Within DFT (r2SCAN), BiPtSbO6 [P-31c] (remark: without LO-TO splitting) is found to have a highest zone-center phonon frequency of 667 cm-1.
Within r2SCAN+rVV10, CsAl(NH2)4 [P4/n] (remark: without LO-TO splitting) is found to have a highest zone-center phonon frequency of 3560 cm-1.
Within DFT (r2SCAN), Mg3MoP4 [Pmn21] (+0.5% uniaxial strain along [100]) (remark: without LO-TO splitting) is found to have a highest zone-center phonon frequency of 426 cm-1.
Within DFT (r2SCAN), MoAl₃ [C2/m] (remark: without LO-TO splitting) is found to have a highest zone-center phonon frequency of 418 cm-1.
Within DFT (PBEsol), SrPdGa [P-62m] (remark: without LO-TO splitting) is found to have a highest zone-center phonon frequency of 168 cm-1.
Within SevenNet-l3i5 (machine-learned potential), AuGaSe₂ [P-4m2] (in the unit cell of AgGaSe₂) (remark: without LO-TO splitting) is found to have a highest zone-center phonon frequency of 198 cm-1.
SrAlO₃ [Pm-3m] was studied in WC (remark: without LO-TO splitting), where its highest zone-center phonon frequency equals 663 cm-1.
Within hybrid DFT (HSE06), Sc₂SbBi [P6₃/mmc] (remark: without LO-TO splitting) is found to have a highest zone-center phonon frequency of 260 cm-1.
Na₃Sr₃Sb₂Bi [P-62m] was studied in DFT (r2SCAN) (remark: without LO-TO splitting), where its highest zone-center phonon frequency equals 198 cm-1.
Within DFT (PBEsol), Sc5FeTe6 [P-31m] (remark: without LO-TO splitting) is found to have a highest zone-center phonon frequency of 246 cm-1.
Ni₉InSb₂ [P-3m1] was studied in DFT (PBEsol) (remark: without LO-TO splitting), where its highest zone-center phonon frequency equals 268 cm-1.
Within DFT (r2SCAN), Hg₇Se₆Te [R3m] (at 1 GPa) (remark: without LO-TO splitting) is found to have a highest zone-center phonon frequency of 180 cm-1.
cadmoselite (CdSe) was studied in r2SCANh (remark: without LO-TO splitting), where its highest zone-center phonon frequency equals 187 cm-1.
Within DFT (r2SCAN), LaNb₇O₁₉ [P321] (remark: without LO-TO splitting) is found to have a highest zone-center phonon frequency of 978 cm-1.
LaGaO2S [P4mm] was studied in SevenNet-l3i5+D3(BJ) (machine-learned potential) (remark: without LO-TO splitting), where its highest zone-center phonon frequency equals 453 cm-1.
Within DFT (r2SCAN), Mg₂Pb₂SnS₅ [R3m] (remark: without LO-TO splitting) is found to have a highest zone-center phonon frequency of 325 cm-1.
ZrSi2O6 [P-31m] was studied in DFT (r2SCAN) (remark: without LO-TO splitting), where its highest zone-center phonon frequency equals 834 cm-1.
Within hybrid DFT (HSE06), MgPb₂SnSe₄ [C2/m] (at 3 GPa) (remark: without LO-TO splitting) is found to have a highest zone-center phonon frequency of 213 cm-1.
ordered Ga₀.₂Al₀.₈N [I4/m] (at 16 GPa) was studied in DFT (r2SCAN) (remark: without LO-TO splitting), where its highest zone-center phonon frequency equals 770 cm-1.
Within DFT (PBEsol), BaSrW₂O₈ [I-4] (remark: without LO-TO splitting) is found to have a highest zone-center phonon frequency of 920 cm-1.
Within DFT (PBEsol), BaNaN [I4mm] (remark: without LO-TO splitting) is found to have a highest zone-center phonon frequency of 331 cm-1.
Pb₃SnSe₄ [Cmmm] was studied in DFT (r2SCAN) (remark: without LO-TO splitting), where its highest zone-center phonon frequency equals 149 cm-1.
WN [P6₃mc] was studied in hybrid DFT (HSE06) (remark: without LO-TO splitting), where its highest zone-center phonon frequency equals 666 cm-1.
Zr₂Ga [I4/mcm] was studied in DFT (r2SCAN) (remark: without LO-TO splitting), where its highest zone-center phonon frequency equals 229 cm-1.